At the r²SCAN+rVV10 level, monoclinic RbAuGeSe₃ (C2/m) shows an EFG tensor eigenvalue V_zz for Rb of 3.66 ×10²¹ V/m², a Rb-site field-gradient asymmetry parameter of 0.04, an unsigned quadrupole coupling constant (QCC) of Rb of 11.8 MHz, a highest pure quadrupole resonance frequency of rubidium of 5.91 MHz, an EFG tensor eigenvalue V_zz for Ge of 5.35 ×10²¹ V/m² and a Ge-site field-gradient asymmetry parameter of 0.97.